DFT results

At the r²SCAN level, the (121) surface of ThWN3 (Pnma) shows a workfunction of 3.58 eV.